CoNiLa$_3$SrO$_8$ (space group Pm, monoclinic) by r²SCAN+U → average Bader charge of Sr 1.59 e, average Bader charge of La 2.11 e, average Bader charge of Ni 1.32 e, average Bader charge of Co 1.49 e, average Bader charge of O -1.34 e
ErPdGa (space group Pnma) by DFT (r2SCAN) → ε″ (interband, 0.5 eV) 75, ε″ (interband, 0.75 eV) 61, ε″ (interband, 1 eV) 36, ε″ (interband, 1.25 eV) 26, ε″ (interband, 1.5 eV) 20, ε″ (interband, 2 eV) 14
Ba2Pt3AuGa4 (space group P-4m2) by DFT (r2SCAN) → volume 21.5 Å³ per atom
GaAgSr$_2$ (space group P4/mmm, tetragonal) by DFT (r2SCAN) → ε″ (interband, 3 eV) 5.5, ε″ (interband, 5 eV) 3.9